Computed values

* C12H16I3KMnO15 in P1, #1: r2SCAN+U+rVV10 shifted to the HSE06 gap refractive index at 589 nm (at 49° from a) 1.68, refractive index at 589 nm (at 37° from b) 1.69, refractive index at 589 nm (at 45° from a) 2.27
* C30H32N2 in P-1, #2: r2SCAN+rVV10 shifted to the HSE06 gap refractive index at 589 nm (at 46° from c) 1.67, refractive index at 589 nm (perpendicular to the ac plane) 1.79, refractive index at 589 nm (at 35° from a) 1.87
* K2LiBaBr5 in Cmc21: r2SCAN+rVV10 shifted to the HSE06 gap refractive index at 589 nm (along a) 1.79, refractive index at 589 nm (along b) 1.79, refractive index at 589 nm (along c) 1.77
* NaCr2CmO8 in I-4m2: r2SCAN shifted to the HSE06 gap refractive index at 589 nm (across c) 2.15, refractive index at 589 nm (along c) 2.27
* CuV3(PO4)6 in R3, #146: r2SCAN shifted to the HSE06 gap refractive index at 589 nm (across c) 2.57, refractive index at 589 nm (along c) 2.55
* Y2NiRuO6 in P2_1/c, #14: r2SCAN+U shifted to the HSE06 gap refractive index at 589 nm (at 5° from a) 2.23, refractive index at 589 nm (along b) 2.61, refractive index at 589 nm (nearly perpendicular to the ab plane) 2.94
* Na2CuHgF8 in P-1, #2: r2SCAN shifted to the HSE06 gap refractive index at 589 nm (at 47° from b) 1.44, refractive index at 589 nm (at 38° from a) 1.90, refractive index at 589 nm (another way at 47° from b) 1.93
* Bi2Se3 in C2/m, #12: r2SCAN+rVV10 shifted to the HSE06 gap refractive index at 589 nm (at 18° from a) 4.61, refractive index at 589 nm (at 12° from c) 4.91, refractive index at 589 nm (along b) 5.45